Compound, Symmetry, Method, Result
cubic ZrAs, "Fm-3m, cubic", "PBEsol, harmonic", "lowest zone-centre optic phonon wavenumber calculated with PBEsol (negative when imaginary) 241 cm^-1; PBEsol wavenumber of the highest mode at q = 0 with no LO-TO correction 241 cm^-1; PBEsol frequency of the softest cell-doubling mode (negative values denote imaginary modes) 68 cm^-1; PBEsol frequency of the most unstable phonon mode (negative, or 0 if no mode is unstable) 0 cm^-1; PBEsol highest phonon frequency ω_max 248 cm^-1; average phonon frequency (PBEsol) 163 cm^-1"
cubic RuIr3, "Pm-3m, cubic", DFT (PBEsol), mean density of states in a window of roughly ±0.4 eV centred on E_F 0.924 states/eV per atom; G_VRH 252.5 GPa; VRH Young's modulus 620.6 GPa; highest Gamma-point phonon wavenumber of the calculated cell 197.6 cm^-1; ΔH_mix from the Fm-3m end members Ir and Ru -57.70 meV/atom; Poisson's ratio (Hill) 0.229